Simulation summary

We ran r2SCAN on a neutral vacant oxygen site in orthorhombic Ga2GeO5 (Cmcm) (8f (0, 0.05, 0.62), under oxygen-rich growth conditions) and found that its formation enthalpy is 4.20 eV.
We ran r²SCAN with HSE06's shift on Sb24Ge6Se70 glass (remark: a learned potential made the glass; this method failed a lab check: Tauc gap, between like materials) and found that its calculated Tauc gap energy E_T is 1.390 eV.
When orthorhombic Ti3Bi (Cmcm) is calculated with r2SCAN, the formation enthalpy is -0.15 eV atom⁻¹.
We ran HSE06 + spin-orbit coupling on tetragonal Ca4SbPO (I4mm) and found that its intrinsic carrier density at 900 K is 7.9e+14 cm^-3.
When tetragonal Al2MoO6 (001) (P42/mnm) (d_slab = 8.6 Å) is calculated with WC, the calculated minimum direct energy gap is 1.601 eV.
We ran r2SCAN on tetragonal Rb4Mg4BiAs3 (I4mm) and found that its average volume per atom is 30.6 Å³ per atom.
When electrons in Ta3S2 (Aem2) is calculated with HSE06 + spin-orbit coupling, the thermoelectric power at 900 K and a carrier density of 1e+18 cm⁻³ is 7 uV/K, the thermoelectric power at 900 K and a carrier density of 1e+19 cm⁻³ is 4 uV/K, the thermoelectric power at 900 K and a carrier density of 1e+20 cm⁻³ is -24 uV/K and the thermoelectric power at 900 K and a carrier density of 1e+21 cm⁻³ is -50 uV/K.
We ran r2SCAN on rutile germanium oxide (P42/mnm) and found that its mode-averaged longitudinal polar-optical phonon energy is 87 meV, its ε_∞ (polaron model input) is 4.01 and its zero-frequency permittivity ε(0) used in polaron modelling is 12.9.